Calculated properties

Compound; Space group; Method; Unit cell volume [Å³]; Number of atoms in the cell
La2Ni2I; P-6m2; r²SCAN; 130.6; 5